DFT results

When a (010) slab of NiSmZn2 (space group No. 63) is calculated with r2SCAN meta-GGA (remark: on (010), N next to Sm, H to Ni and Sm), the activation barrier Ea for NH3(ads) dissociation calculated with the r2SCAN functional is 0.95 eV, the kinetic barrier to dissociative adsorption of NH3 gas with the r2SCAN meta-GGA is 0.04 eV, the r2SCAN energy of NH3 fragments coadsorbed on neighboring sites is -1.68 eV and the energy of the NH3 dissociation transition state with the r2SCAN functional is 0.038 eV.